Calculated properties

Crystal  Space group  System  Method  Electron effective mass m* [m_e]
BeZnSnSiAs<sub>4</sub>  I-4, tetragonal  -  PBEsol  0.27
P4SO6  P21/c  at 3 GPa  rVV10  1.27
YAuOS  Cmme  -1% biaxial strain in the (001) plane  r2SCAN  2.40
Rb<sub>4</sub>SnPbAs<sub>4</sub>  I222, orthorhombic  -  optB88-vdW  0.16
MgIn<sub>2</sub>SiN<sub>4</sub>  I-42m, tetragonal  (001) plane strained biaxially by +1.6%  MS0  0.19
TiSnF6  C2/m  -  r2SCAN  6.90
BaLaSb2S6  P21/c  -  r2SCAN+rVV10  0.70
Eu<sub>2</sub>O<sub>2</sub>(CO<sub>3</sub>)  Cmcm, orthorhombic  -  r2SCAN  11.00